Calculated properties

r2SCAN meta-GGA predicts that CaCu5-type Ni5Y has a unit cell volume (6 atoms) of 79.50 Å³. DFT (PBEsol) predicts that Bi2Se (space group P-3m1, #164) has a unit-cell volume of 360.8 Å³ and a number of formula units Z of 4. PET-OMat-S (machine-learned potential) predicts that L11 PtCu has a unit cell volume (hexagonal axes) of 83.52 Å³ and a number of formula units Z of 3. r2SCAN+U predicts that WCr11O18 (space group P3, #143) has a unit cell volume of 297.0 Å³ and a number of atoms in the cell of 30.